Heusler Co2MnGa (Fm-3m), Ru substituting for Ga, 1 in 8
functional: N12
density of states within about 0.4 eV of the Fermi energy: 0.668 states/eV per atom
spin polarization ratio near the Fermi energy: 46.54 %
M_tot per cell: 36.98 μB
maximum atom-resolved spin moment: 2.750 μB

Pb3Ag2Zn2P4 (P-3m1, no. 164), in the Ca3Ag2Zn2P4 lattice
functional: PBEsol
density of states within about 0.4 eV of the Fermi energy: 0.151 states/eV per atom